Ba3Pd7Sn2 in R-3m / r2SCAN / calculated VBM–CBM gap: 0.0 eV
Fm-3m LuN(100) on R-3c Al2O3(0001) / r2SCAN+rVV10 with HSE06 band edges / valence band discontinuity ΔE_v (positive if higher in LuN): 3.75 eV / conduction band discontinuity ΔE_c (positive if higher in LuN): -3.38 eV
MgRhCuGa in F-43m / HSE12s / lowest q = 0 optical phonon frequency ν_opt (minus sign if imaginary): 120.6 cm^-1
Cs2VI3F in Immm, under uniaxial strain of +1% in the [010] direction / PBEsol+DMFT / largest persistent d-electron local moment in the paramagnet: 2.994 Bohr magnetons / largest instantaneous d-electron local moment: 3.041 Bohr magnetons
Ca5Se4S in Immm, 600 K / r2SCAN+rVV10 / phononic part of the thermal conductivity for heat flow along the crystallographic a axis: 5.8 W/(m K) / κ_L,b: 6.0 W/(m K) / phonon thermal conductivity parallel to c: 4.4 W/(m K)
Sc5Ir3 in P-1, neutral H at an interstitial site, 32-site supercell / TM / electronic DOS in a window of about ±0.4 eV centered on the Fermi energy: 0.699 states/eV per atom
(10-110)-oriented TlPrTe2 surface in R-3m, terminated by Te over TlPr / r2SCAN+rVV10 / outward displacement of the outermost Te atoms relative to the slab centre: -0.05 Å
Sc2ZrTi3Nb2C8 in C2/m / PET-OMAD-S (machine-learned potential) / heat of formation: -0.7 eV atom⁻¹